DFT results

| compound | symmetry | method | remark | E$_{form}$ [eV/atom] |
|---|---|---|---|---|
| Pb$_{3}$HgS$_{4}$ | Pmm2, No. 25 | PET-OMat-S (machine-learned potential) | - | -0.39 |
| Ag$_{3}$SbS$_{4}$ | I$\bar{4}$2m, No. 121 | r2SCAN+rVV10 | - | -0.15 |
| filled skutterudite LaCo$_{4}$Sb$_{12}$ | - | DFT-r2SCAN | - | -0.23 |
| Hf$_{7}$CuAl | Cmmm, No. 65 | DFT-r2SCAN | - | -0.13 |
| Zr3C2Sb | P63/mmc | DFT-r2SCAN | - | -0.95 |
| FeAm$_{3}$O$_{6}$ | Cmc2$_{1}$, No. 36 | r2SCAN+U | - | -2.94 |
| C$_{12}$F$_{8}$N$_{4}$S$_{2}$ | C2/m, No. 12 | SOGGA | doubtful: it includes the strain energy of another functional's geometry | -0.30 |
| wurtzite-kesterite Ag$_{2}$ZnSiS$_{4}$ | - | DFT-r2SCAN | - | -0.62 |
| KPdTl | P2$_{1}$/m, No. 11 | DFT-r2SCAN | - | -0.24 |
| La$_{2}$O$_{2}$(O$_{2}$) | C2/m, No. 12 | DFT-r2SCAN | - | -3.10 |
| Hf1 Mg1 Rh2 | Fm-3m | DFT-r2SCAN | - | -0.91 |
| C6H12O14P2Zn | P-1 | r2SCAN+rVV10 | - | -1.13 |